ZnCd3Te4 (space group I-42m), zinc monovacancy, growth conditions giving the lowest defect formation energy | r2SCAN+rVV10 with HSE06 band edges | formation energy with Fermi level at valence band top (charge -2) 2.59 eV
hexagonal Li3P, copper interstitial defect, growth conditions giving the lowest defect formation energy | r2SCAN with HSE06 band edges | formation energy with Fermi level at valence band top (charge +2) 0.72 eV
Ba2InSbSe5 (space group Cmc21), Tm on Sb's site, in the growth that favours it most | r2SCAN+rVV10 with HSE06 band edges (remark: By its imaginary polar vibration the perfect crystal would distort at 0 K, and these numbers are for the undistorted form) | formation energy with Fermi level at valence band top (charge +2) 0.65 eV | formation energy with Fermi level at valence band top (charge 0) -0.04 eV
TiZr4Pb5O15 (space group Cm), titanium monovacancy, growth conditions giving the lowest defect formation energy | r2SCAN with HSE06 band edges (remark: further charges may be stable) | formation energy with Fermi level at valence band top (charge +1) 3.40 eV | formation energy with Fermi level at valence band top (charge 0) 4.02 eV | formation energy with Fermi level at valence band top (charge -1) 5.18 eV | formation energy with Fermi level at valence band top (charge -2) 6.54 eV | formation energy with Fermi level at valence band top (charge -4) 8.03 eV